P42/nmc Nb4O5(100) on Pm-3m LaAlO3(110)
functional: r²SCAN+rVV10
minimum interfacial distance: 1.86 Å
interfacial dipole energy: 0.65 eV

SiO2(100) (P4_12_12) grown on RbN3(112)
functional: r²SCAN+rVV10
minimum interfacial distance: 1.76 Å

BP(100) grown on Bi12GeO20(100)
functional: r²SCAN+rVV10
minimum interfacial distance: 1.29 Å

Pm-3m LaPd3(100) on Fm-3m KBr(100)
functional: r²SCAN+rVV10
minimum interfacial distance: 2.81 Å